[r2SCAN+rVV10] KMnF3(100) [Pm-3m]/Si(100) [Fd-3m]: shortest distance across = 1.68 Å, interface dipole = -1.94 eV
[r2SCAN+rVV10] Ga(001) [Cmce]/CaZnF4(001) [I41/a]: shortest distance across = 2.34 Å, interface dipole = 0.32 eV
[r2SCAN+rVV10] SiO2(10-10) [P3221]/AlNbO4(20-1) [C2/m]: shortest distance across = 1.64 Å
[r2SCAN+rVV10] Fm-3m Rh(111) on P-6m2 InSe(0001): shortest distance across = 2.42 Å, interface dipole = 0.58 eV
[r2SCAN+rVV10] Au(111) [Fm-3m]/ZnTiO3(0001) [R-3]: shortest distance across = 2.73 Å, interface dipole = 0.161 eV
[r2SCAN+rVV10] TiN(100) [Fm-3m]/LiNbO3(11-20) [R3c]: shortest distance across = 1.93 Å, interface dipole = -1.52 eV
[r2SCAN+rVV10] Ti6O(0001) [P-31c]/MoS2(0001) [P63/mmc]: shortest distance across = 2.32 Å, interface dipole = -0.473 eV
[r2SCAN+rVV10] P63/mmc VP(10-10) on I4/mmm Ca2ZnN2(110): shortest distance across = 1.73 Å, interface dipole = 2.17 eV